formula & space group & method & mean distance between the Hg site and its first-shell neighbors [Å] \\
\hline
La$_2$Zn$_3$Hg$_5$ & C2 & r2SCAN meta-GGA & 2.796 \\